Computed values

* Nb8Ni2SnSi in P422: DFT (r2SCAN) volume of the conventional unit cell (12 atoms) 201.8 Å³
* Tl6OSe2 in C2/m: r2SCAN+rVV10 volume of the conventional unit cell (18 atoms) 501.3 Å³